Calculated properties

Calculations on the (211) surface of Ti3Si2 (P4/mbm) with BEEF-vdW, on RPBE's structures yield a ΔE_ads of H* (DFT, BEEF-vdW) of -1.14 eV, a ΔE_ads of S* (DFT, BEEF-vdW) of -3.17 eV and a difference in adsorption energies ΔE_ads(H) − ΔE_ads(S) at the BEEF-vdW level of 2.03 eV.